DFT results

[DFT (r2SCAN)] LiLuMg6 in P-43m: shear modulus = 16 GPa, Young's modulus = 42 GPa
[DFT (r2SCAN)] TiNi6Al6 in Immm: site moments (Ti) = 0.66 μB
[hybrid DFT (HSE06)] ZnNi5 in Cmmm, +1.5% uniaxial strain along [100]: theoretical band gap = 0.0 eV
[DFT (r2SCAN)] skutterudite Sn3Ir2Se3 in R-3, at 600 K: frequency below which heat is carried in 100 nm grains (50%) = 45 cm-1, frequency below which heat is carried in 100 nm grains (90%) = 91 cm-1